Simulation summary

When Cu2GaAlO4 (10-10) [P-3m1] (CuO2-terminated, with GaAl beneath) is calculated with r²SCAN, the outer atoms move out from slab middle (Cu) is -0.04 Å.

We ran r²SCAN on Ag4MnSb2S6 (001) [P2_1/c] (S-terminated, with Sb beneath) and found that its outer atoms move out from slab middle (S) is 0.25 Å.